First-principles data

Sc2ZrN3 (P-3m1); r²SCAN; energy above the hull (EAH): 11 meV/atom; atomization energy per atom: 6.82 eV per atom; Fermi-level density of states: 0.16 per eV per atom; bare Sommerfeld coefficient: 2.34 mJ/(mol K²); theoretical density: 5.33 g/cc
La3PdAg2In3 (P-62m); r²SCAN; energy above the hull (EAH): 29 meV/atom; atomization energy per atom: 3.83 eV per atom; Fermi-level density of states: 0.65 per eV per atom; bare Sommerfeld coefficient: 13.77 mJ/(mol K²); theoretical density: 7.89 g/cc
Ir9Rh2Ni (P4/mmm, no. 123); r²SCAN; energy above the hull (EAH): 40 meV/atom; atomization energy per atom: 6.62 eV per atom; Fermi-level density of states: 1.00 per eV per atom; bare Sommerfeld coefficient: 28.2 mJ/(mol K²); theoretical density: 19.87 g/cc; energy of formation including the spin-orbit interaction: 0.007 eV per atom
Au2RhSc3 (P4/mmm, no. 123); r²SCAN; energy above the hull (EAH): 20 meV/atom; atomization energy per atom: 4.97 eV per atom; Fermi-level density of states: 0.59 per eV per atom; bare Sommerfeld coefficient: 8.28 mJ/(mol K²); theoretical density: 9.49 g/cc; energy of formation including the spin-orbit interaction: -0.934 eV per atom
CuEuP2O7 (P-1, no. 2); r²SCAN; energy above the hull (EAH): 0.0 meV/atom; atomization energy per atom: 5.43 eV per atom; Fermi-level density of states: 0.64 per eV per atom; bare Sommerfeld coefficient: 16.5 mJ/(mol K²); theoretical density: 5.04 g/cc
Mn2NiN2 (C2/m, no. 12); r²SCAN; energy above the hull (EAH): 178 meV/atom; atomization energy per atom: 4.43 eV per atom; Fermi-level density of states: 0.50 per eV per atom; bare Sommerfeld coefficient: 5.90 mJ/(mol K²); theoretical density: 5.96 g/cc
In2CuAsSe2 (I-4m2, no. 119); r2SCAN+rVV10; energy above the hull (EAH): 9 meV/atom; atomization energy per atom: 3.45 eV per atom; Fermi-level density of states: 0.004 per eV per atom; bare Sommerfeld coefficient: 0.054 mJ/(mol K²); theoretical density: 5.71 g/cc
Zn5Ni4 (I4/mmm, no. 139); r²SCAN; energy above the hull (EAH): 88 meV/atom; atomization energy per atom: 3.04 eV per atom; Fermi-level density of states: 0.52 per eV per atom; bare Sommerfeld coefficient: 10.98 mJ/(mol K²); theoretical density: 8.73 g/cc
Ga5Ca3Sr2Si5 (P-6m2, no. 187); r²SCAN; energy above the hull (EAH): 2 meV/atom; atomization energy per atom: 3.70 eV per atom; Fermi-level density of states: 0.40 per eV per atom; bare Sommerfeld coefficient: 14.2 mJ/(mol K²); theoretical density: 3.87 g/cc
BiLa2Sb4 (P-4m2, no. 115); r2SCAN+rVV10; energy above the hull (EAH): 84 meV/atom; atomization energy per atom: 3.98 eV per atom; Fermi-level density of states: 0.39 per eV per atom; bare Sommerfeld coefficient: 6.37 mJ/(mol K²); theoretical density: 7.13 g/cc; energy of formation including the spin-orbit interaction: -0.810 eV per atom
Hg3Li (P63/mmc, no. 194); r²SCAN; energy above the hull (EAH): 7 meV/atom; atomization energy per atom: 0.95 eV per atom; Fermi-level density of states: 0.27 per eV per atom; bare Sommerfeld coefficient: 2.56 mJ/(mol K²); theoretical density: 11.76 g/cc; energy of formation including the spin-orbit interaction: -0.227 eV per atom [lab value: formation enthalpy -26.8 kcal/mol]
Au10Cu2Sr (Fmmm, no. 69); r²SCAN; energy above the hull (EAH): 14 meV/atom; atomization energy per atom: 3.60 eV per atom; Fermi-level density of states: 0.24 per eV per atom; bare Sommerfeld coefficient: 7.3 mJ/(mol K²); theoretical density: 15.27 g/cc; energy of formation including the spin-orbit interaction: -0.229 eV per atom
Ga2ZnAuSr (I-4m2, no. 119); r²SCAN; energy above the hull (EAH): 33 meV/atom; atomization energy per atom: 2.99 eV per atom; Fermi-level density of states: 0.41 per eV per atom; bare Sommerfeld coefficient: 4.85 mJ/(mol K²); theoretical density: 7.81 g/cc; energy of formation including the spin-orbit interaction: -0.521 eV per atom
Sn2AgCa8 (C2/m, no. 12); r²SCAN; energy above the hull (EAH): 51 meV/atom; atomization energy per atom: 2.80 eV per atom; Fermi-level density of states: 0.49 per eV per atom; bare Sommerfeld coefficient: 12.8 mJ/(mol K²); theoretical density: 3.09 g/cc; energy of formation including the spin-orbit interaction: -0.432 eV per atom
SnGa5Zn (P4/mmm, no. 123); r²SCAN; energy above the hull (EAH): 140 meV/atom; atomization energy per atom: 2.56 eV per atom; Fermi-level density of states: 0.36 per eV per atom; bare Sommerfeld coefficient: 6.02 mJ/(mol K²); theoretical density: 6.46 g/cc; energy of formation including the spin-orbit interaction: 0.142 eV per atom
HgCu2I5 (P1, no. 1); r2SCAN+U+rVV10; energy above the hull (EAH): 85 meV/atom; Fermi-level density of states: 0.26 per eV per atom; bare Sommerfeld coefficient: 4.88 mJ/(mol K²); theoretical density: 5.85 g/cc; energy of formation including the spin-orbit interaction: -0.234 eV per atom